DFT results

At the DFT (r2SCAN) level, CuScGeSe$_{3}$ in Cmcm, No. 63 shows an energy above hull (E$_{hull}$) of 140 meV per atom, an atomisation energy per atom of 4.06 eV per atom and a mass per unit volume of 5.28 g cm⁻³.